DFT results

According to r2SCAN+rVV10, GeSi₂Te₅ (No. 14) has a density of 4.63 g/cm³, an energy above competing phases of 29 meV/atom and a cohesive energy of 3.33 eV/atom.
At the r2SCAN+U level, MnVO₃-I shows a density of 4.82 g/cm³ and an energy above competing phases of 12 meV/atom.
According to r2SCAN+rVV10, amorphous Hf67Zr25Zn8 oxide (remark: a learned potential made the glass) has a density of 8.152 g/cm³, a Young's modulus of 135.796 GPa, a mean coordination of the cations of 6.238, a mean bond length of 2.105 Å and a formation energy of -3.580 eV/atom.
According to r2SCAN, WOs (No. 51) has a density of 20.73 g/cm³, an energy above competing phases of 154 meV/atom, a cohesive energy of 7.92 eV/atom and a states at Fermi level of 0.97 per eV per atom.